First-principles data

| Compound | Symmetry | Functional | Remark | Result |
|---|---|---|---|---|
| Pd3 Y4 Zn1 | Pmm2, orthorhombic | r²SCAN | - | volume of the conventional unit cell (8 atoms) 181.0 Å³; volume per atom 22.62 Å³ |
| chalcopyrite magnesium silicon arsenide | - | GGA-PBEsol | - | volume of the conventional unit cell (16 atoms) 372.8 Å³; volume per atom 23.30 Å³ |
| Hf1 Ru1 Si1 | P6̄2m, hexagonal | mBEEF | - | volume of the conventional unit cell (9 atoms) 136.4 Å³ |
| Hf1 O8 Ti3 | Pm, monoclinic | GGA-PBEsol | - | volume of the conventional unit cell 209.9 Å³; number of formula units Z 1 |
| Al2 I1 La2 | P6₃/mmc, hexagonal | r2SCAN+rVV10 | - | volume of the conventional unit cell 293.6 Å³; number of formula units Z 2; volume per atom 29.36 Å³ |
| Ba1 Pd2 Zn2 | Fmmm, orthorhombic | GGA-PBEsol | - | volume of the conventional unit cell 409.3 Å³; number of atoms in the cell 20; volume per atom 20.46 Å³ |
| Li1 S3 Ta1 | Cmcm, orthorhombic | r²SCAN | - | volume of the conventional unit cell 362.4 Å³; number of atoms in the cell 20 |
| zirconium carbosulfide | R3m, rhombohedral | DFT-LDA | - | volume of the conventional unit cell (hexagonal axes) 177.5 Å³; number of formula units Z 3 |
| Ge1 Li8 O6 | P6₃cm, hexagonal | rigid-ion Morse (force field) | - | volume of the conventional unit cell (Z = 2) 287.5 Å³ |
| Fe1 H2 Zr1 | Cmmm, orthorhombic | GGA-PBE | doubtful | volume of the conventional unit cell (Z = 4) 148.6 Å³ |
| vacancy-ordered double perovskite rubidium hexachlorotellurate | - | AM05 | - | volume of the conventional unit cell (36 atoms) 1162 Å³ |
| Ge2S3Se | P1 | DFT-LDA | - | volume of the conventional unit cell 136.2 Å³; number of formula units Z 1; volume per atom 22.70 Å³ |
| CaZrSb2 | R-3m | r²SCAN | - | volume of the conventional unit cell (hexagonal axes) 339.5 Å³; number of atoms in the cell 12 |
| Bi1 Sb3 Te6 | C2, monoclinic | PET-OMat-S (machine-learned potential) | - | volume of the conventional unit cell 670.8 Å³; number of atoms in the cell 20; volume per atom 33.54 Å³ |
| K2NiF4-type rubidium tetrafluorozincate | I4/mmm, tetragonal | GGA-PBEsol | - | volume of the conventional unit cell 232.6 Å³; number of atoms in the cell 14; volume per atom 16.62 Å³ |
| Ca2 Ge3 Sr3 | I4cm, tetragonal | r²SCAN | - | volume of the conventional unit cell 980.5 Å³; number of atoms in the cell 32 |
| B1 N4 Zr5 | I4/m, tetragonal | GGA-PBEsol | - | volume of the conventional unit cell (Z = 2) 245.2 Å³; volume per atom 12.26 Å³ |
| rock-salt scandium phosphide | Fm3̄m, cubic | GGA-PBE | - | volume of the conventional unit cell 149.7 Å³; number of atoms in the cell 8 |
| F1 H2 In1 O2 | Pmn2₁, orthorhombic | HSE06+D3 | - | volume of the conventional unit cell (Z = 2) 124.4 Å³ |
| GaSc2N3 | Amm2 | GGA-PBEsol | - | volume of the conventional unit cell (24 atoms) 299.6 Å³; volume per atom 12.48 Å³ |
| Cu3SiTe4 | I-42m | r2SCAN+rVV10 | - | volume of the conventional unit cell (Z = 2) 404.0 Å³ |
| S2 Se4 W3 | Cmcm, orthorhombic | HSE06+D3 | - | volume of the conventional unit cell 657.0 Å³; number of atoms in the cell 36 |
| Ce1 N4 Sr1 Tc1 | P2₁/m, monoclinic | r²SCAN | - | volume of the conventional unit cell (Z = 2) 236.9 Å³ |
| Ba2InF8 | P-1 | r²SCAN | - | volume of the conventional unit cell (Z = 1) 174.9 Å³; volume per atom 15.90 Å³ |
| Na2N | I4/mmm | rev-vdW-DF2 | - | volume of the conventional unit cell 278.9 Å³; number of formula units Z 4 |
| Ga1 N3 Sc1 Y1 | Imm2, orthorhombic | r²SCAN | - | volume of the conventional unit cell (12 atoms) 143.9 Å³; volume per atom 11.99 Å³ |
| IrPt3Si2 | Pmn21 | r²SCAN | - | volume of the conventional unit cell (12 atoms) 181.6 Å³ |
| vanadium(III) oxybromide | Pmmn, orthorhombic | r2SCAN+U+rVV10 | - | volume of the conventional unit cell 108.2 Å³; number of formula units Z 2 |
| WSSe | Cm | PBE+D3(BJ) | - | volume of the conventional unit cell 335.8 Å³; number of atoms in the cell 18 |
| Pd2 Sn1 Zr1 | P6₃/mmc, hexagonal | HSE | - | volume of the conventional unit cell 147.5 Å³; number of formula units Z 2 |
| Cs2 Si1 Zn1 | Cmcm, orthorhombic | HSE | - | volume of the conventional unit cell 621.8 Å³; number of atoms in the cell 16 |
| Ac6 O10 | P1̄, triclinic | r²SCAN | - | volume of the conventional unit cell (Z = 1) 298.4 Å³ |